{"compound": "Be2 Ge1 O4", "space_group": "I-42d, #122", "system": "temperature: 300, bands: hse06, carriers: electrons, doping: 19", "method": "derived from HSE06 and from r2SCAN's bands fitted to HSE06's (with spin-orbit coupling)", "bandgap calculated with spin–orbit coupling (SOC) [eV]": 6.01}
{"compound": "ZnAl2Se4", "space_group": "I-4", "system": "temperature: 300, bands: hse06, carriers: holes, doping: 19", "method": "derived from HSE06 and from r2SCAN's bands fitted to HSE06's (with spin-orbit coupling)", "bandgap calculated with spin–orbit coupling (SOC) [eV]": 3.17, "measured": "band gap = 3.68 eV (single crystal, 10 K, direct, from A exciton series limit, E||c, excitonic reflection spectra)"}